{"formula": "Hf2MoIn", "sg": "P4/mmm", "xc": "r2SCAN", "crystallographic density D_x [g/cm^3]": 11.84, "signed distance to the hull of all other phases (positive above) [meV atom⁻¹]": -67, "E_coh per atom [eV atom⁻¹]": 5.50, "DOS at the Fermi level [per eV per atom]": 0.50}